compound & symmetry & theory & remark & result \\
\hline
ZrMn$_2$Cd$_3$ & P4/mmm, No. 123 & PBEsol & - & cell volume V 108.1 Å³; number of formula units Z 1 \\
TlBiTe$_2$ & P-3m1, No. 164 & r²SCAN+rVV10 & - & cell volume V 418.8 Å³; number of atoms in the cell 12; volume per atom 34.90 Å³ \\
Mg$_2$Cd$_3$ZnTe$_6$ & C222, No. 21 & LDA & - & cell volume V 774.9 Å³; number of atoms in the cell 24 \\
Rb$_3$S$_2$F & R-3c, No. 167 & r²SCAN+rVV10 & - & cell volume V (hexagonal axes, 36 atoms) 1021 Å³ \\
cubic Laves phase LaPt$_2$ & - & PET-MAD-S 1.6 (machine-learned potential) & - & cell volume V 480.7 Å³; number of formula units Z 8 \\
AgTiAl$_2$ & P-6m2, No. 187 & LDA & - & cell volume V (4 atoms) 62.40 Å³; volume per atom 15.60 Å³ \\
Cd$_3$ZnTe$_4$ & P-43m, No. 215 & Stillinger-Weber (force field) & - & cell volume V (8 atoms) 260.2 Å³ \\
SrAuSi & P-6m2, No. 187 & HSE06 & - & cell volume V (Z = 1) 73.73 Å³ \\
Al$_3$GaNPAs$_2$ & Cm, No. 8 & r2SCAN & - & cell volume V 295.5 Å³; number of atoms in the cell 16; volume per atom 18.47 Å³ \\
Mg$_3$Hg$_2$ZnS$_6$ & P3m1, No. 156 & PBE+D4 & - & cell volume V 281.5 Å³; number of atoms in the cell 12; volume per atom 23.46 Å³ \\
RbBa$_3$TaO$_6$ & R-3c, No. 167 & r2SCAN & - & cell volume V (hexagonal axes, Z = 6) 1181 Å³ \\
LiCrPb$_6$S$_2$ & P3m1, No. 156 & PBEsol & - & cell volume V 484.2 Å³; number of atoms in the cell 20 \\
DyPd₂P₂ & #139 & r2SCAN & - & cell volume V 163.6 Å³; number of formula units Z 2 \\
CsAuF6 & R-3m & PBEsol & - & cell volume V (hexagonal axes, 24 atoms) 450.3 Å³ \\
PbCd2HgSe4 & I-42m & SOGGA & - & cell volume V (16 atoms) 488.5 Å³ \\
BeCdHgSe$_3$ & P3m1, No. 156 & LDA & - & cell volume V (Z = 1) 142.0 Å³ \\
HfPt3Si4 & Pm & r²SCAN+rVV10 & - & cell volume V (8 atoms) 127.5 Å³ \\
rock-salt TiN & Fm-3m & RPBE & - & cell volume V (Z = 4) 78.39 Å³ \\
TiTaNbCo & F-43m, No. 216 & r²SCAN+rVV10 & - & cell volume V 242.3 Å³; number of atoms in the cell 16; volume per atom 15.14 Å³ \\
HfPtS$_3$Se & Pm, No. 6 & r²SCAN+D3(BJ) & - & cell volume V 128.0 Å³; number of atoms in the cell 6; volume per atom 21.33 Å³ \\
MgHg₂STeSe & P1 & PBEsol & - & cell volume V 170.9 Å³; number of formula units Z 1; volume per atom 28.48 Å³ \\
cadmoselite (CdSe) & - & LDA & - & cell volume V (4 atoms) 109.4 Å³; volume per atom 27.34 Å³ \\
vaterite-type YBO$_3$ & C2/c, No. 15 & r²SCAN+rVV10 & - & cell volume V 649.2 Å³; number of formula units Z 12 \\
Zr$_2$WN$_4$ & C2/m, No. 12 & r2SCAN & - & cell volume V (Z = 4) 348.3 Å³ \\
Na$_8$UO$_6$ & R-3, No. 148 & r²SCAN+rVV10 & - & cell volume V (hexagonal axes, 45 atoms) 764.1 Å³ \\
Cu$_2$CdO$_3$ & Pmmn, No. 59 & r2SCAN & - & cell volume V (12 atoms) 142.1 Å³ \\
Ba$_2$SrZr$_3$O$_9$ & Pmm2, No. 25 & rigid-ion Morse (force field) & doubtful & cell volume V 219.7 Å³; number of formula units Z 1; volume per atom 14.64 Å³ \\
PrCoGe & P4/nmm, No. 129 & r2SCAN & - & cell volume V 123.0 Å³; number of atoms in the cell 6 \\
galena (PbS) & Fm-3m, No. 225 & MACE-MPA-0 (machine-learned potential) & - & cell volume V (8 atoms) 218.1 Å³ \\
SiSn & P63mc & r2SCAN & - & cell volume V 435.4 Å³; number of atoms in the cell 16 \\
KGa(SO4)2 & C2/m & r2SCAN & - & cell volume V (Z = 2) 319.7 Å³ \\
Ga2SeS & R3m & rev-vdW-DF2 & - & cell volume V (hexagonal axes) 280.1 Å³; number of formula units Z 3 \\